Computed values

- H-type lanthanum disilicate, at 600 K: r2SCAN meta-GGA median mean free path of heat-carrying phonons 9.9 nm, median vg (heat carriers) 2.6 km s⁻¹, median τph (heat carriers) 3.0 ps